C₂H₁₂FeN₁₀O₆ (P1̄) | r2SCAN+rVV10 | density of states at the Fermi energy: 0.053 per eV per atom
YNb₂Ir₂ (I4/mmm) | r2SCAN meta-GGA | density of states at the Fermi energy: 0.64 per eV per atom
TiMoFe₄ (F4̄3m) | r2SCAN meta-GGA | density of states at the Fermi energy: 1.00 per eV per atom
Sc₈Ti (I4/mmm) | r2SCAN meta-GGA | density of states at the Fermi energy: 1.05 per eV per atom
Sr₃Pd₇Al₂ (R3̄m) | r2SCAN meta-GGA | density of states at the Fermi energy: 0.35 per eV per atom
Fe₃Rh₁₃ (Amm2) | r2SCAN meta-GGA | density of states at the Fermi energy: 1.03 per eV per atom
Hf₂Co₃Ru (R3̄m) | r2SCAN meta-GGA | density of states at the Fermi energy: 0.84 per eV per atom
Ag₅Zn (R3̄c) | r2SCAN meta-GGA | density of states at the Fermi energy: 0.26 per eV per atom
Ni₃GaB (P6₃/mmc) | r2SCAN meta-GGA | density of states at the Fermi energy: 0.49 per eV per atom
Pd2CuSn (P4/mmm) | r2SCAN meta-GGA | density of states at the Fermi energy: 0.36 per eV per atom
SbP₂ (C2/m) | r2SCAN+rVV10 | density of states at the Fermi energy: 0.091 per eV per atom
BaRhGe₃ (I4mm) | r2SCAN meta-GGA | density of states at the Fermi energy: 0.35 per eV per atom
Ba₃Zn₂In₄ (C2/m) | r2SCAN meta-GGA | density of states at the Fermi energy: 0.20 per eV per atom
BaCa₄Zn₂ (Cmmm) | r2SCAN meta-GGA | density of states at the Fermi energy: 0.93 per eV per atom
Cr₂FeNi (Pmmm) | r2SCAN meta-GGA | density of states at the Fermi energy: 0.59 per eV per atom
BaPdPtGa₃ (Cmcm) | r2SCAN meta-GGA | density of states at the Fermi energy: 0.43 per eV per atom
Sc3Pd2Al (P4/mmm) | r2SCAN meta-GGA | density of states at the Fermi energy: 0.68 per eV per atom
NbFeB4 (Pbam) | r2SCAN meta-GGA | density of states at the Fermi energy: 0.36 per eV per atom
RuRh6Ga (P4/mmm) | r2SCAN meta-GGA | density of states at the Fermi energy: 0.72 per eV per atom
La₂CuAgSi₂ (P6̄m2) | r2SCAN meta-GGA | density of states at the Fermi energy: 0.26 per eV per atom
La2MnIr4Si3 (P-4m2) | r2SCAN meta-GGA | density of states at the Fermi energy: 0.53 per eV per atom
Pd₂AgGa₈ (C2/m) | r2SCAN meta-GGA | density of states at the Fermi energy: 0.28 per eV per atom
BaIr2SnSb (P21/m) | r2SCAN meta-GGA | density of states at the Fermi energy: 0.70 per eV per atom
Ag₄SbS₄ (Cmcm) | r2SCAN meta-GGA | density of states at the Fermi energy: 0.17 per eV per atom